compound & space group & method & hole Frohlich coupling & hole polaron binding [meV] & mean longitudinal polar phonon [meV] \\
\hline
rhombohedral CrZr$_6$I$_{12}$ & R$\bar{3}$ & r²SCAN+rVV10 and r²SCAN & 2.15 & 51 & 23 \\